First-principles data

With DFT-r2SCAN, we obtain for CrTi$_{3}$C$_{2}$As$_{2}$ [P3m1] a D(E$_{F}$) of 0.42 per eV per atom.
Calculations on IrCd$_{2}$Li$_{3}$O$_{6}$ [C2/m] with DFT-r2SCAN yield a D(E$_{F}$) of 0.15 per eV per atom.
With DFT-r2SCAN, we obtain for Y5Cu2 [C2/c] a D(E$_{F}$) of 0.85 per eV per atom.
Calculations on Hf$_{2}$BaF$_{11}$ [Ibam] with DFT-r2SCAN yield a D(E$_{F}$) of 0.83 per eV per atom.
Calculations on HoPd₂Ge₂ [#139] with DFT-r2SCAN yield a D(E$_{F}$) of 0.46 per eV per atom.
Calculations on Sn$_{4}$Pd$_{4}$La$_{3}$ [Immm] with DFT-r2SCAN yield a D(E$_{F}$) of 0.62 per eV per atom.
With DFT-r2SCAN, we obtain for AlAgBa [P2$_{1}$/c] a D(E$_{F}$) of 0.37 per eV per atom.
Calculations on Al$_{3}$FeTi$_{3}$Si$_{2}$ [P$\bar{6}$2m] with DFT-r2SCAN yield a D(E$_{F}$) of 0.58 per eV per atom.
Calculations on Zn$_{2}$Nd [Imma] with DFT-r2SCAN yield a D(E$_{F}$) of 0.82 per eV per atom.
With r2SCAN+rVV10, we obtain for In$_{2}$Ba$_{7}$SbN$_{2}$ [Cmmm] a D(E$_{F}$) of 0.31 per eV per atom.
Calculations on Pt$_{3}$PdGe$_{4}$ [Pm] with DFT-r2SCAN yield a D(E$_{F}$) of 0.25 per eV per atom.
Calculations on Sn$_{2}$Zr$_{5}$C$_{3}$ [R$\bar{3}$m] with DFT-r2SCAN yield a D(E$_{F}$) of 0.27 per eV per atom.
With DFT-r2SCAN, we obtain for NiCo$_{4}$Zr$_{5}$ [P4/mmm] a D(E$_{F}$) of 0.73 per eV per atom.
With DFT-r2SCAN, we obtain for YLa$_{5}$S$_{6}$ [C2/m] a D(E$_{F}$) of 0.59 per eV per atom.
With DFT-r2SCAN, we obtain for UPtIn [P-62m] a D(E$_{F}$) of 0.71 per eV per atom.
With DFT-r2SCAN, we obtain for Pt$_{2}$RhMg$_{3}$ [P$\bar{3}$m1] a D(E$_{F}$) of 0.17 per eV per atom.
With DFT-r2SCAN, we obtain for Ti$_{2}$AsN [R3m] a D(E$_{F}$) of 0.16 per eV per atom.
With DFT-r2SCAN, we obtain for Fe$_{2}$Si [Pnma] a D(E$_{F}$) of 0.50 per eV per atom.
Calculations on Rh2InGa [P4/mmm] with DFT-r2SCAN yield a D(E$_{F}$) of 0.33 per eV per atom.
Calculations on B2 CuSc with DFT-r2SCAN yield a D(E$_{F}$) of 0.62 per eV per atom.
Calculations on GaMn$_{2}$N [P6$_{3}$/mmc] with DFT-r2SCAN yield a D(E$_{F}$) of 0.43 per eV per atom.
With DFT-r2SCAN, we obtain for BiAu$_{2}$Pd$_{6}$ [C2/m] a D(E$_{F}$) of 0.47 per eV per atom.
With DFT-r2SCAN, we obtain for AlNi$_{4}$Si [C2/m] a D(E$_{F}$) of 0.56 per eV per atom.
With DFT-r2SCAN, we obtain for Zr$_{5}$Hf [Cmmm] a D(E$_{F}$) of 1.43 per eV per atom.
With r2SCAN+rVV10, we obtain for SnCs$_{2}$As [Pbcm] a D(E$_{F}$) of 0.11 per eV per atom.
With DFT-r2SCAN, we obtain for PdTa$_{3}$N [Cmcm] a D(E$_{F}$) of 0.50 per eV per atom.
With DFT-r2SCAN, we obtain for Ga$_{4}$Ta$_{3}$Hf$_{2}$ [P2$_{1}$/c] a D(E$_{F}$) of 0.48 per eV per atom.
With DFT-r2SCAN, we obtain for SrRhPdGa₂ [#119] a D(E$_{F}$) of 0.38 per eV per atom.
With DFT-r2SCAN, we obtain for Ti2Cr4Al3C3 [C2/c] a D(E$_{F}$) of 0.39 per eV per atom.
Calculations on CeAu2In [Fm-3m] with DFT-r2SCAN yield a D(E$_{F}$) of 0.58 per eV per atom.
Calculations on HoAgPb [P63mc] with DFT-r2SCAN yield a D(E$_{F}$) of 0.13 per eV per atom.
With DFT-r2SCAN, we obtain for NiMg$_{2}$CaSr [P4/mmm] a D(E$_{F}$) of 0.57 per eV per atom.